First-principles data

Cl₄K₂O₂Pu in C2/m was studied in r2SCAN+U, where its energy above hull equals 0.0 meV/atom and its density equals 3.61 g/cm³.
Within DFT (r2SCAN), Bi₂CuIrO₈ in Cmmm (at T = 600 K) is found to have a cubic forces at classical thermal displacements percent of harmonic of 22, a four phonon percent of heat carrying phonons scattering of 21 and a tunnelling percent of conductivity of 14.
NOPTh₂ in P3m1 (at T = 300 K) was studied in DFT (r2SCAN), where its lattice thermal conductivity within one 100 nm grain (a) equals 8.3 W/(m K), its lattice thermal conductivity within one 100 nm grain (b) equals 8.3 W/(m K) and its lattice thermal conductivity within one 100 nm grain (c) equals 5.2 W/(m K).
Ca₃P₂Pd₄Sn₂ in P3̄m1 was studied in DFT (r2SCAN), where its resistivity times mean free path along worst axis equals 410 ×10⁻¹⁶ Ω m².
Hg₂Sn₂Sr in C2/m was studied in DFT (r2SCAN), where its permittivity at 633 nm (ε1) equals -3.8 and its permittivity at 633 nm (ε2) equals 28.
Within r2SCAN+SOC, electrons in the conduction band of BiSbTe₃ in P2/m (remark: The undoped crystal's own electrons and holes change the coefficient by 10 μV/K or more up to 10¹⁹ per cm³ at 300 K, up to 10¹⁹ at 600 K and up to 10²⁰ at 900 K, and the second set's often at heavier doping and lower temperature too. Those values, of which some even have their sign reversed, hang on the gap, and on giving electrons and holes the same relaxation time. r2SCAN usually makes a gap too narrow. HSE06 gives these bands a gap of 0.12 eV) is found to have a Seebeck coefficient at 900 K (doping 1e+20 per cm³) of -95 μV/K and a Seebeck coefficient at 900 K (doping 1e+21 per cm³) of -83 μV/K.
Within DFT (r2SCAN), Co₂Sc₃Si₄ in C2/m is found to have a plasma frequency of 2.73 eV, a rms Fermi velocity of 2.86 ×10⁵ m/s, a resistivity times mean free path of 20.6 ×10⁻¹⁶ Ω m², a lowest plasma frequency of 1.94 eV, a highest plasma frequency of 3.21 eV and a resistivity times mean free path along best axis of 15.8 ×10⁻¹⁶ Ω m².
Within DFT (r2SCAN), RuY₅ in C2/m is found to have a mean Bader charge (Y) of 0.59 e and a mean Bader charge (Ru) of -2.93 e.
Within DFT (r2SCAN), SrPtSnSi2 in I4mm is found to have a unscreened plasma energy of free electrons of 4.85 eV, a least unscreened plasma energy over polarisations of 3.92 eV, a lowest plasmon of 14.93 eV, a sunlight absorbed by an opaque piece of 43 %, a daylight through a 10 nm film of 29 % and a width of hyperbolic range of 0.00 eV.
Hf₃S₄Te₂ in P3̄m1 was studied in r2SCAN+rVV10 (remark: without LO-TO splitting), where its highest zone-center phonon equals 311 cm⁻¹.
Within PBEsol+DMFT at 600 K with a fixed double counting, NbTe₄V in P3̄m1 (double counting: fixed, kelvin: 600) is found to have a magnetic ions' share of the states at the poorer edge of the gap by DMFT, taken as 0 if there is no gap or a wide band sets it of 0.00 %.
Within DFT (r2SCAN), ordered LaGe₀.₅Si₀.₅ in Amm2 is found to have a mean interband ε2 from 800 to 2500 nm of 22.
OY₃Zr in Pm3̄m was studied in hybrid DFT (HSE06), where its volume equals 22.7 Å³ per atom.
Interstitial Ca in SrCa3Ge2 in Pmc21 was studied in hybrid DFT (HSE06) (remark: further charges may be stable), where its transition level above valence band (+2/+1) equals 0.79 eV, its transition level below conduction band (+2/+1) equals 0.03 eV, its transition level above valence band (+1/0) equals 0.82 eV and its transition level below conduction band (+1/0) equals 0.00 eV.
La₆MoO₁₂ in R3̄ was studied in hybrid DFT (HSE06), where its calculated band gap equals 3.73 eV.
amorphous Ge37As22Se30S11 was studied in r2SCAN with HSE06's shift (remark: a learned potential made the glass), where its refractive index at 1550 nm equals 3.207.